DFT results

RbKTeO$_4$ in Ama2 / r²SCAN / energy of the self-trapped electron level below the conduction band edge 2.59 eV / self-trapping energy of the electron polaron 0.66 eV / depth of the small electron polaron state localised on tellurium 0.00 eV